Calculations on KMnO4(001) surface (Pnma) (d_slab = 3.7 Å) with DFT (r2SCAN) yield a conduction band minimum below the vacuum level of 5.37 eV.
With rigid-ion Morse (force field), we obtain for SrCoO2 (P3121) a Voigt–Reuss–Hill shear modulus of 22.88 GPa, a VRH-averaged elastic modulus E of 62.54 GPa, an elastic constant C11 of 120.0 GPa, an elastic constant C12 of 76.91 GPa, an elastic constant C13 of 56.66 GPa and an elastic constant C33 of 95.82 GPa.
With r2SCAN+rVV10, we obtain for Sc2GeBr2 (R-3m) an avg. Bader vol. (Sc) of 11.4 Å³, an avg. Bader vol. (Ge) of 30.4 Å³ and an avg. Bader vol. (Br) of 34.9 Å³.
Calculations on SrBi2OsO8 (Cmmm) with DFT (r2SCAN) yield a mean atomic volume of 15.7 Å³/atom.
Calculations on the Mg self-interstitial in Mg4TeSe3 (R3m) (at the chemical potential limit most favorable to the defect) with r2SCAN+rVV10 with HSE06 band edges (remark: further charges may be stable) yield a formation energy for EF in the middle of the band gap of 0.68 eV.
Calculations on Y2PtAl6Si4 (R-3m) with DFT (r2SCAN) yield a Fermi-level DOS including spin-orbit effects of 0.21 per eV per atom and an atomisation energy per atom including spin-orbit effects of 4.69 eV per atom.
With DFT (r2SCAN), we obtain for SrPd2Ge (Pnma) an optical dielectric constant (real part, 633 nm) of 4.2 and an ε2 at 633 nm of 15.
Calculations on Ni5Ag3 (Fmmm) with EAM (force field) yield a K0 of 121 GPa.
With DFT (r2SCAN), we obtain for Pd4AuSn (C2/m) an optical dielectric constant (real part, 633 nm) of -8.4 and an ε2 at 633 nm of 15.
With r2SCAN+rVV10, we obtain for Cs8Au2S3 (Cmmm) an avg. Bader vol. (Cs) of 39.2 Å³, an avg. Bader vol. (Au) of 48.5 Å³ and an avg. Bader vol. (S) of 39.9 Å³.
With r2SCAN+rVV10, we obtain for Na3HoCl6(010) surface (P21/c) (top layer Cl, then Cl) (remark: 4f levels left out) a position of filled surface states above the valence band edge of 0.33 eV and an isotropic surface stress f (tensile positive) of 0.1 N/m.
Calculations on Pt5Be4Zn (P4/mmm) with DFT (r2SCAN) yield an electric field gradient Vzz at Zn of -3.00 ×10²¹ V/m², an EFG asymmetry parameter η at the Zn site of 0.00, an abs(CQ) for Zn of 8.86 MHz and a highest Zn NQR frequency of 2.66 MHz.